Computed values

Formula & Method & Remark & Result \\
\hline
amorphous Ge8Sb8Te84 & r2SCAN+rVV10 & a learned potential made the glass; this method failed its lab check; its conductivities tend to be low & κAF at 100 K 0.129 W/m·K; κAF at 150 K 0.133 W/m·K; κAF at 200 K 0.134 W/m·K; κAF at 250 K 0.135 W/m·K; κAF at 400 K 0.136 W/m·K; κAF at 500 K 0.136 W/m·K \\
a-As22Ge27Se51 & r2SCAN+rVV10 & a learned potential made the glass; this method failed its lab check; its conductivities tend to be low & κAF at 100 K 0.146 W/m·K; κAF at 150 K 0.157 W/m·K; κAF at 200 K 0.161 W/m·K; κAF at 250 K 0.164 W/m·K; κAF at 400 K 0.167 W/m·K; κAF at 500 K 0.168 W/m·K \\
amorphous Ge47As16Se37 & r2SCAN+rVV10 & a learned potential made the glass; this method failed its lab check; its conductivities tend to be low & κAF at 100 K 0.188 W/m·K; κAF at 150 K 0.203 W/m·K; κAF at 200 K 0.210 W/m·K; κAF at 250 K 0.213 W/m·K; κAF at 400 K 0.217 W/m·K; κAF at 500 K 0.218 W/m·K \\
a-As21Ge34Se45 & r2SCAN+rVV10 & a learned potential made the glass; this method failed its lab check; its conductivities tend to be low & κAF at 100 K 0.150 W/m·K; κAF at 150 K 0.161 W/m·K; κAF at 200 K 0.165 W/m·K; κAF at 250 K 0.168 W/m·K; κAF at 400 K 0.171 W/m·K; κAF at 500 K 0.171 W/m·K \\
amorphous Ga9Se91 & r2SCAN+rVV10 & a learned potential made the glass; this method failed its lab check; its conductivities tend to be low & κAF at 100 K 0.128 W/m·K; κAF at 150 K 0.134 W/m·K; κAF at 200 K 0.137 W/m·K; κAF at 250 K 0.138 W/m·K; κAF at 400 K 0.140 W/m·K; κAF at 500 K 0.140 W/m·K \\
amorphous Sb23Ge7S50Se20 & r2SCAN+rVV10 & a learned potential made the glass; this method failed its lab check; its conductivities tend to be low & κAF at 100 K 0.136 W/m·K; κAF at 150 K 0.145 W/m·K; κAF at 200 K 0.150 W/m·K; κAF at 250 K 0.152 W/m·K; κAF at 400 K 0.155 W/m·K; κAF at 500 K 0.156 W/m·K \\
a-Zn0.79In0.13Mg0.08O1.065 & r2SCAN+rVV10 & a learned potential made the glass; this method failed its lab check; its conductivities tend to be low & κAF at 100 K 0.476 W/m·K; κAF at 150 K 0.606 W/m·K; κAF at 200 K 0.693 W/m·K; κAF at 250 K 0.752 W/m·K; κAF at 400 K 0.839 W/m·K; κAF at 500 K 0.864 W/m·K \\
a-As47Se53 & r2SCAN+rVV10 & a learned potential made the glass; this method failed its lab check; its conductivities tend to be low & κAF at 600 K 0.152 W/m·K \\
a-Si0.57H0.35C0.08 (2.213 g/cm3) & r2SCAN+rVV10 & a learned potential made the glass; the alloy has partly unmixed; this method failed its lab check; its conductivities tend to be low & κAF at 100 K 0.368 W/m·K; κAF at 150 K 0.472 W/m·K; κAF at 200 K 0.532 W/m·K; κAF at 250 K 0.568 W/m·K; κAF at 400 K 0.618 W/m·K; κAF at 500 K 0.632 W/m·K \\
a-In2O3-HfO2-SiO2-GeO2 (33.3 mol% In2O3, 22.7 mol% SiO2 and 8 mol% GeO2, balance HfO2) & r2SCAN+rVV10 & a learned potential made the glass; this method failed its lab check; its conductivities tend to be low & κAF at 100 K 0.380 W/m·K; κAF at 150 K 0.503 W/m·K; κAF at 200 K 0.589 W/m·K; κAF at 250 K 0.649 W/m·K; κAF at 400 K 0.745 W/m·K; κAF at 500 K 0.775 W/m·K \\
a-C0.62H0.21Si0.17 (2.788 g/cm3) & r2SCAN+rVV10 & a learned potential made the glass; the glass is under strong stress; this method failed its lab check; its conductivities tend to be low & κAF at 600 K 1.63 W/m·K \\
a-La2O3-Al2O3-ZrO2 (29.7 mol% Al2O3 and 19.8 mol% ZrO2, balance La2O3) & r2SCAN+rVV10 & a learned potential made the glass; this method failed its lab check; its conductivities tend to be low & κAF at 100 K 0.409 W/m·K; κAF at 150 K 0.554 W/m·K; κAF at 200 K 0.654 W/m·K; κAF at 250 K 0.723 W/m·K; κAF at 400 K 0.827 W/m·K; κAF at 500 K 0.858 W/m·K \\